Computed values

Q: What does HSE06 give for titanium-site yttrium in anatase titanium dioxide (remark: shallow levels aren't counted)?
A: The lowest stable charge is -1 e.

Q: What does HSE06 give for Mg4PtAgGe2 [P-6m2]?
A: The volume is 19 Å³/atom.

Task: estimate the r2SCAN result for Co₂Sc₃ [P3̄m1].
Answer: colour CIELAB (L*) 77, colour CIELAB (a*) -1, colour CIELAB (b*) 3 and colour CIELAB (C*) 3

Task: estimate the LDA result for Ru₃WNbV [P4mm] (remark: doubtful: it includes the strain energy of another functional's geometry).
Answer: formation energy -0.1 eV/atom

Task: estimate the r2SCAN result for NiO₂ (nickel dioxide) [Pa3̄].
Answer: calculated least direct gap 2.15 eV

Q: What does r2SCAN give for GaPd₆Ni [P4/mmm]?
A: The density is 11.11 g/cm³, the energy above competing phases is 65 meV/atom, the cohesive energy is 4.21 eV/atom and the states at Fermi level is 1.04 per eV per atom.

Q: What does HSE06 give for DyNaSe₂ [R3̄m] (remark: 4f levels left out)?
A: The calculated least direct gap is 3.66 eV.

Task: estimate the r2SCAN result for Au₉Pd₃Ca₂ [C222].
Answer: states at the Fermi level per eV per atom of its element (Ca 3d) 0.11, states at the Fermi level per eV per atom of its element (Pd 4d) 0.23 and states at the Fermi level per eV per atom of its element (Au 5d) 0.055

Q: What does r2SCAN give for ordered Cs₀.₅Li₀.₅F [C2/c]?
A: The electrons per atom (filled shells, Cs 5p) is 5.9, the band centre from the valence band top (filled shells, Cs 5p) is -4.90 eV, the electrons per atom (filled shells, F 2p) is 5.9 and the band centre from the valence band top (filled shells, F 2p) is -0.60 eV.

Q: What does r2SCAN+rVV10 shifted to the HSE06 gap give for NpCuBaSe₃ [P2₁/m]?
A: The refractive index at long wavelengths is 2.70, the electronic permittivity is 7.28, the refractive index at 589 nm is 2.82, the birefringence at long wavelengths is 0.327, the birefringence at 589 nm is 0.456 and the onset of direct absorption at 1 per μm is 1.28 eV.

Q: What does r2SCAN+U give for a (101) slab of tetragonal strontium nickel tungstate (terminated by a half layer of Ni over O)?
A: The outer atoms move out from slab middle (Ni) is -0.51 Å.

Q: What does phonons at Γ and the response to a field (r2SCAN+rVV10) give for Ag3TaSe4 [P-43m] (temperature: 900, bands: hse06, carriers: electrons, doping: 19)?
A: The static permittivity, as AMSET was given it is 5.5 and the polar phonon's effective energy is 23 meV.

Q: What does r2SCAN+rVV10 with HSE06 band edges give for the Immm CsS (011)/P3̄m1 CaMg₂Sb₂ (0001) heterojunction?
A: The valence offset (film less substrate) is -1.22 eV and the conduction offset (film less substrate) is 0.31 eV.

Task: estimate the r2SCAN+rVV10 result for P6₃/mmc Hf (101̄1) grown on I4̄2d CuBSe₂ (110).
Answer: shortest distance across 2.30 Å and interface dipole -0.124 eV

Task: estimate the r2SCAN result for Mg2Ga3Al3 [Pmmm].
Answer: field gradient Vzz (Mg) 0.09 ×10²¹ V/m², field gradient's asymmetry (Mg) 0.36, quadrupole coupling size (Mg) 0.420 MHz and highest NQR line (Mg) 0.123 MHz

Q: What does r2SCAN+rVV10 give for PdSb₂S₄ [P2₁/c]?
A: The formation energy is -0.4 eV/atom.